Compound, Symmetry, System, Functional, Result
MgO2Zn, "P3m1, trigonal", -, PET-OMAD-S (machine-learned potential), lowest optical phonon at the zone centre (negative if imaginary) 122.4 cm⁻¹; mean linear thermal expansion coefficient at 300 K 3.680 10⁻⁶/K; mean Grüneisen parameter at 300 K 0.518; heat capacity at constant pressure at 300 K 77.52 J/(mol K); entropy at 298.15 K 77.12 J/(mol K)
C2Hf2NTi, "P-3m1, trigonal", -, PET-OMAD-S (machine-learned potential), lowest optical phonon at the zone centre (negative if imaginary) 106.5 cm⁻¹; mean linear thermal expansion coefficient at 300 K 5.815 10⁻⁶/K; thermal expansion coefficient across the c axis at 300 K 6.227 10⁻⁶/K; thermal expansion coefficient along the c axis at 300 K 4.990 10⁻⁶/K; mean Grüneisen parameter at 300 K 1.543; heat capacity at constant pressure at 300 K 111.72 J/(mol K)
CoNiBe3, Cmcm, element: Ni, "r²SCAN, harmonic", ratio of the lowest phonon gap's upper edge to its lower (1 if there is no gap) by r2SCAN 1.26; zero-point energy by r2SCAN 73.4 meV per atom; vibrational entropy at 298 K by r2SCAN 76.5 J/(mol K); mean frequency of Ni's vibrations by r2SCAN 237 cm⁻¹; mean force constant of Ni by r2SCAN 221 N/m; root-mean-square displacement of Ni along one axis at 0 K by r2SCAN 0.0369 Å
Y3TlZn2, P-3m1, -, PET-OMAD-S (machine-learned potential), mean linear thermal expansion coefficient at 300 K 13.59 10⁻⁶/K; mean Grüneisen parameter at 300 K 1.433; heat capacity at constant pressure at 300 K 148.68 J/(mol K); entropy at 298.15 K 265.62 J/(mol K)